DFT results

compound & symmetry & system & experiment & theory & remark & result \\
\hline
Ni7Sn & P-6m2 & - & - & PBEsol+SOC & - & density of states within about 0.2 eV of the Fermi level 1.589 states/eV per atom; largest spin moment on one atom 0.556 μB; largest orbital moment on one atom, in size 0.067 μB \\
orthorhombic Ba4PtTi2O10 & Cmce & Pt-on-Ba antisite, site 8f at 0 0.23 0.1, in the growth that favours it most & - & r²SCAN with HSE06 band edges & - & formation energy with Fermi level at valence band top (charge +2) 1.15 eV; formation energy with Fermi level at valence band top (charge +1) 1.62 eV; formation energy with Fermi level at valence band top (charge 0) 2.72 eV; formation energy with Fermi level at valence band top (charge -1) 5.21 eV; formation energy with Fermi level at valence band top (charge -2) 7.10 eV \\
AlB2-type magnesium diboride & P6/mmm & - & a = 3.08, c = 3.51 Å (AlB2 type) & GGA-PBE & - & lattice constant a 3.074 Å; lattice constant c 3.526 Å \\
Pr2O2(CN2) & P-3m1 & - & - & HSE06 hybrid DFT & 4f levels left out & calculated band gap 4.92 eV \\
rhombohedral ScIr3Si7 & R-3c & - & - & r2SCAN meta-GGA & - & percent change of axes for 1 percent of volume (a) 0.33; percent change of axes for 1 percent of volume (c) 0.34 \\
Ba2Mn2As2O & C2/m & F substituting for O, 1 in 4 & - & HSE06 hybrid DFT & - & calculated widest gap near the Fermi level 1.591 eV; calculated gap between filled and empty levels 0.000 eV \\
tetragonal K2TiBr6 (potassium hexabromotitanate) & I4/m & - & - & HSEsol & doubtful & hole mass (harmonic mean over directions) 1.560 m_e \\
Mg5In6 & P-1 & - & - & r2SCAN meta-GGA & - & absorption of a small sphere in water (400 to 700 nm) 8.5 μm²/μm³; absorption of a small sphere in water (700 to 1350 nm) 2.6 μm²/μm³ \\
RaMn(AsO4)2 & C2/m & - & - & r²SCAN+U & - & mean Bader basin volume (Ra) 28.9 Å³; mean Bader basin volume (Mn) 6.5 Å³; mean Bader basin volume (As) 7.9 Å³; mean Bader basin volume (O) 15.0 Å³ \\
CrRuSbO7 & P-1 & - & - & r²SCAN+U+rVV10 & - & volume 11.3 Å³/atom \\
monoclinic Ca2NpO5 & C2/c & - & - & r2SCAN meta-GGA & - & energy above hull 13 meV/atom; cohesive energy 6.13 eV/atom; density 5.49 g/cm³; formation energy with spin-orbit coupling -3.325 eV/atom \\
MgAu3 & Cmcm & - & - & r2SCAN meta-GGA & - & states at the Fermi level per eV per atom of its element (Au 5d) 0.061 \\